When rhombohedral La₂SnTe (R3̄m) is calculated with r2SCAN, the conventional cell volume (hexagonal axes) is 427.4 Å³ and the number of atoms in the cell is 12.

When trigonal Ga₄P₃As (P3m1) is calculated with HSE06, the conventional cell volume is 168.1 Å³, the number of formula units Z is 1 and the volume per atom is 21.01 Å³.

When orthorhombic tungsten diboride (Pmmn) is calculated with PBEsol, the conventional cell volume is 56.54 Å³ and the number of formula units Z is 2.

We ran AM05 on Mg6IrCu2 (P-3m1) and found that its conventional cell volume (9 atoms) is 153.0 Å³.

When cubic In₄As₃P (P4̄3m) is calculated with PBE, the conventional cell volume is 230.3 Å³ and the number of formula units Z is 1.

When monoclinic CaBi₂SiO₆ (P2₁) is calculated with r2SCAN, the conventional cell volume (20 atoms) is 281.2 Å³.

We ran r²SCAN+rVV10 on hexagonal HfInB (P6̄m2) and found that its conventional cell volume is 98.34 Å³ and its number of formula units Z is 2.

When SrZn2P2 (P-3m1) is calculated with PBE, the conventional cell volume (5 atoms) is 104.1 Å³.

When Ga2S2Te (I4/mmm) is calculated with PBEsol, the conventional cell volume (10 atoms) is 191.7 Å³.

We ran r2SCAN on SrPdSb2O6 (R3) (remark: doubtful: two programs disagree under PBEsol) and found that its conventional cell volume (hexagonal axes) is 455.4 Å³ and its number of formula units Z is 3.

When orthorhombic Nb₂Sn₃Ge (Fdd2) is calculated with PET-MAD-S 1.6 (machine-learned potential), the conventional cell volume is 1024 Å³ and the number of atoms in the cell is 48.

When monoclinic Na3YCl6 (P21/c) is calculated with r²SCAN+rVV10, the conventional cell volume is 486.2 Å³, the number of atoms in the cell is 20 and the volume per atom is 24.31 Å³.

When hexagonal zirconium(III) nitride (P6₃/mmc) is calculated with LDA, the conventional cell volume (Z = 2) is 46.19 Å³.

We ran r²SCAN+rVV10 on trigonal LuSbBr₃ (P3̄) and found that its conventional cell volume is 1020 Å³, its number of atoms in the cell is 30 and its volume per atom is 34.00 Å³.

When orthorhombic SrScO(BO₃) (Pnma) is calculated with r2SCAN, the conventional cell volume (Z = 4) is 350.6 Å³.

We ran r2SCAN on orthorhombic V₂RhPt (Cmmm) and found that its conventional cell volume is 109.9 Å³, its number of atoms in the cell is 8 and its volume per atom is 13.73 Å³.

We ran LDA on tetragonal FeGa₂Te₄ (P4̄2m) (remark: not the ground state) and found that its conventional cell volume is 200.8 Å³, its number of formula units Z is 1 and its volume per atom is 28.69 Å³.

We ran PET-OMat-S+D3(BJ) (machine-learned potential) on MgZnGeS4 (I-4) and found that its conventional cell volume (Z = 2) is 295.4 Å³.

We ran PBEsol on monoclinic SrSe₃ (Pc) and found that its conventional cell volume is 218.6 Å³ and its number of atoms in the cell is 8.

We ran PBEsol on tetragonal Nb₂Si (I4/mcm) and found that its conventional cell volume is 191.8 Å³ and its number of atoms in the cell is 12.

We ran MACE-MPA-0 (machine-learned potential) on cubic LuIn₃ (Pm3̄m) and found that its conventional cell volume (Z = 1) is 97.20 Å³ and its volume per atom is 24.30 Å³.

When orthorhombic InGaSb₂ (Ima2) is calculated with WC, the conventional cell volume (32 atoms) is 1029 Å³ and the volume per atom is 32.14 Å³.

We ran revTPSS on trigonal ZrTa₅C₆ (P3̄m1) and found that its conventional cell volume is 135.8 Å³, its number of atoms in the cell is 12 and its volume per atom is 11.31 Å³.

When tetragonal Zn₃SeTe₂ (I4̄m2) is calculated with PBEsol+D3, the conventional cell volume is 302.5 Å³ and the number of formula units Z is 2.